compound & symmetry & functional & result \\
\hline
AuBa2LiSb2 & P-6m2, No. 187 & r²SCAN+rVV10 & DOS at EF with SOC 0.008 per eV per atom \\
Sr2Pd3InSb4 & P-4m2 & r²SCAN+rVV10 & DOS at EF with SOC 0.34 per eV per atom \\
Ca4La2Bi3O2 & I4/mmm & r²SCAN+rVV10 & DOS at EF with SOC 0.28 per eV per atom \\
Sn2CoLa2 & C2/m, No. 12 & DFT (r2SCAN) & DOS at EF with SOC 0.32 per eV per atom \\
WNb2Ta3 & P2_1/m, No. 11 & DFT (r2SCAN) & DOS at EF with SOC 1.15 per eV per atom; cohesive energy with SOC 7.16 eV per atom \\
Pt2TmB & P6_222, No. 180 & DFT (r2SCAN) & DOS at EF with SOC 0.18 per eV per atom \\
IrY8S3 & P6_3mc, No. 186 & r²SCAN+rVV10 & DOS at EF with SOC 0.41 per eV per atom; cohesive energy with SOC 5.46 eV per atom \\
IrLa5Se4 & I4/mmm, No. 139 & r²SCAN+rVV10 & DOS at EF with SOC 0.58 per eV per atom \\